{"formula": "AuScO2", "sg": "R-3m", "xc": "r2SCAN", "volume per atom [Å^3/atom]": 13.8}
{"formula": "ordered In0.5Sc0.5N", "sg": "P-4m2", "case": "lattice fixed to that of InGaN2", "xc": "PBEsol", "lowest optical phonon frequency at Γ (imaginary shown as negative) [cm^-1]": 131.9}
{"formula": "BePt", "sg": "Pm-3m", "xc": "time-dependent LDA", "main peak position of the TDDFT energy-loss function [eV]": 24.9}
{"formula": "Ca2RhPdH6", "sg": "Fm-3m", "xc": "r2SCAN", "bulk resistivity at room temperature [uOhm cm]": 6.3}
{"formula": "CuGaO2 with 25% CuAlO2, doped with 10^20.46 cm⁻³ Mg, grown at 440 °C with anion share 0.65 and copper share 1 and 10^−2 bar of hydrogen, annealed at 440 °C", "xc": "r²SCAN", "remark": "hydrogen from H2 or its compound with the anion, whichever gives it the lower chemical potential", "common logarithm of the number of holes per cubic centimeter": 18.51, "supersaturation expressed as a chemical potential difference [eV]": -0.403}
{"formula": "Al2H3P3O9", "sg": "P6_3/m", "case": "gap: G0W0", "xc": "the Bethe-Salpeter equation (on r²SCAN's bands)", "BSE binding energy of the lowest singlet exciton [eV]": 1.446, "E(first bright exciton) − E(S_1) [meV]": 150, "splitting between the lowest singlet and the first non-dark singlet [meV]": 137, "total oscillator strength f_tot of the first bright exciton [per nm³]": 0.14, "f_osc (first bright exciton, optimal polarization) [per nm³]": 0.4}
{"formula": "Sn2BaSb2", "sg": "P-3m1", "xc": "PBEsol", "crystal density [g cm⁻³]": 6.043, "mean NN distance [Å]": 3.049, "cell parameter a [Å]": 5.364, "unit cell dimension c [Å]": 6.817, "mean distance between the tin site and the 4 closest atoms [Å]": 3.066}
{"formula": "ordered Ta0.5Nb0.5C", "sg": "P-4m2", "xc": "r2SCAN", "DOS within ~0.2 eV of E_F [states/eV per atom]": 0.376, "Fermi velocity averaged over the Fermi surface [10⁵ m/s]": 6.563, "G_H [GPa]": 84.05, "VRH-averaged elastic modulus E [GPa]": 224.3, "c11 [GPa]": 342.8, "c12 [GPa]": 161.1}